Task: estimate the r2SCAN+rVV10 result for rhombohedral Ba3Gd2Th5As10 [#166].
Answer: cell volume V (hexagonal axes, 60 atoms) 1753 Å³